According to r²SCAN, Sr4FeO6 (C2/c) has a total magnetic moment per formula unit of 0.00 μB.
According to GGA-PBE, trigonal Ni$_{2}$Co$_{2}$SiGe (P3m1, No. 156) has a total magnetic moment of 0.20 μB/formula unit.
According to HSE, TlZn2RhSe4 (P3m1) has a net moment m per formula unit of 0.00 Bohr magnetons.
According to r2SCAN+rVV10, orthorhombic In$_{2}$SiSe$_{5}$ (Cmc2$_{1}$, No. 36) has a magnetic moment of 0.00 μB/formula unit.
According to HSE06+D3, orthorhombic CdP$_{2}$ (Pna2$_{1}$, No. 33) has a net moment per formula unit of 0.00 μB.
At the r2SCAN+rVV10 level, Tl3GdI6 (C2) shows a total magnetic moment of 7.0 μB/formula unit.
At the PBE+U level, orthorhombic TlMnRbF$_{6}$ (Imma, No. 74) shows a total magnetic moment per formula unit of 0.00 μB.
At the r²SCAN level, cubic Rh$_{3}$YbC (Pm$\bar{3}$m, No. 221) shows a total magnetic moment per formula unit of 0.00 μB.
According to rev-vdW-DF2, Hg4TeI2 (C2) has a magnetic moment of 0.00 μB/formula unit.
According to r²SCAN, monoclinic Th$_{2}$NaK$_{3}$O$_{6}$ (C2/c, No. 15) has a total spin moment per formula unit of 0.00 μB.
At the r2SCAN+rVV10 level, tetragonal BeCd$_{3}$Te$_{4}$ (I$\bar{4}$2m, No. 121) shows a net moment of 0.00 μB/formula unit.
According to r²SCAN, tetragonal Ni$_{2}$Sr$_{3}$O$_{6}$ (I4/mmm, No. 139) has a magnetic moment of 0.00 μB/formula unit.
According to PBEsol+SOC, cubic RhRuFeGe (F$\bar{4}$3m, No. 216) has a net moment of 4.25 μB/formula unit.
According to r²SCAN, YbSnTeO6 (P312) has a magnetic moment per formula unit of 0.00 μB.
At the optB86b-vdW level, monoclinic AcCl$_{2}$F (C2/m, No. 12) shows a magnetic moment of 0.00 μB/formula unit.
According to r2SCAN+U, monoclinic FeMg$_{4}$O$_{5}$ (C2/m, No. 12) has a net magnetic moment of 0.00 μB/formula unit.
According to r²SCAN, La2Ir9Pb3B4 (P6/mmm) has a net moment per formula unit of 0.00 μB.
At the HSE12s level, rhombohedral GdBaO$_{3}$ (R$\bar{3}$c, No. 167) shows a magnetic moment per formula unit of 6.0 μB.
At the r2SCAN+rVV10 level, zinc-blende HgO shows a magnetic moment of 0.00 μB/formula unit.
According to r2SCAN+U, TaWO5 (C2/c) has a total spin moment of 0.00 μB/formula unit.
According to r²SCAN, orthorhombic RhNiCr (Pmma, No. 51) has a magnetic moment of 0.00 μB/formula unit.
According to r²SCAN, cubic Fe$_{4}$ZrY (F$\bar{4}$3m, No. 216) has a total spin moment per formula unit of 6.98 μB.
According to r²SCAN, cubic AlZr$_{3}$O (Pm$\bar{3}$m, No. 221) (remark: the magnetic order is undecided) has a total magnetic moment of 0.77 μB per formula unit.
According to PBE+D3(BJ), trigonal VW$_{3}$S$_{2}$Se$_{6}$ (P3m1, No. 156) (remark: another spin order may be lower) has a magnetic moment of 0.87 μB/formula unit.